| compound | symmetry | method | result |
|---|---|---|---|
| Eu₃AsSe₂ | Immm | r2SCAN+rVV10 | worst-axis resistivity scaling figure of merit ρ0 × λ 43.7 ×10⁻¹⁶ Ω m²; current spin polarization 100 % |
| Hf₃RuAl₃Ge₂ | P6̄2m | DFT (r2SCAN) | worst-axis resistivity scaling figure of merit ρ0 × λ 24.5 ×10⁻¹⁶ Ω m²; current spin polarization -5 % |
| CrCoIr₂ | Cmcm | DFT (r2SCAN) | worst-axis resistivity scaling figure of merit ρ0 × λ 12.1 ×10⁻¹⁶ Ω m²; current spin polarization -27 % |
| ScZrAs₂ | I4₁/amd | DFT (r2SCAN) | worst-axis resistivity scaling figure of merit ρ0 × λ 23.8 ×10⁻¹⁶ Ω m² |
| Ni₁₃Pt₂ | P1̄ | DFT (r2SCAN) | worst-axis resistivity scaling figure of merit ρ0 × λ 12.8 ×10⁻¹⁶ Ω m²; current spin polarization 60 % |
| Ca₃AgGa₃Si₂ | P6̄2m | DFT (r2SCAN) | worst-axis resistivity scaling figure of merit ρ0 × λ 37.2 ×10⁻¹⁶ Ω m² |
| Zr₅Zn₄Si₄ | I4/m | DFT (r2SCAN) | worst-axis resistivity scaling figure of merit ρ0 × λ 31.2 ×10⁻¹⁶ Ω m² |
| Cr4Mn2Ga3N3 | C2/c | DFT (r2SCAN) | worst-axis resistivity scaling figure of merit ρ0 × λ 751 ×10⁻¹⁶ Ω m² |
| NiRhVS₄ | Imma | DFT (r2SCAN) | worst-axis resistivity scaling figure of merit ρ0 × λ 35.1 ×10⁻¹⁶ Ω m²; current spin polarization 47 % |
| Hf₂NbC₃ | P3̄m1 | DFT (r2SCAN) | worst-axis resistivity scaling figure of merit ρ0 × λ 15.3 ×10⁻¹⁶ Ω m² |
| MoRu₄Al₃ | P4/mmm | DFT (r2SCAN) | worst-axis resistivity scaling figure of merit ρ0 × λ 21.2 ×10⁻¹⁶ Ω m² |
| Y₆BiS₄ | Cmcm | DFT (r2SCAN) | worst-axis resistivity scaling figure of merit ρ0 × λ 37.2 ×10⁻¹⁶ Ω m² |
| CuPtO₄ | P2₁/c | r2SCAN+U | worst-axis resistivity scaling figure of merit ρ0 × λ 52.8 ×10⁻¹⁶ Ω m²; current spin polarization -69 % |
| La₃Ag₅Al₆ | Pmmn | DFT (r2SCAN) | worst-axis resistivity scaling figure of merit ρ0 × λ 58.0 ×10⁻¹⁶ Ω m² |
| GdCu₂ | Imma | DFT (r2SCAN) | worst-axis resistivity scaling figure of merit ρ0 × λ 21.4 ×10⁻¹⁶ Ω m² |
| TiV₆Fe₂ | C2/m | DFT (r2SCAN) | worst-axis resistivity scaling figure of merit ρ0 × λ 17.9 ×10⁻¹⁶ Ω m² |